Computed values

r2SCAN meta-GGA predicts that NdNiRuP2 (P4/nmm) has a formation energy of -1.10 eV per atom.

r2SCAN meta-GGA predicts that orthorhombic Ag2SrGeSe4 (I222) has a volume of 25.8 Å3/atom.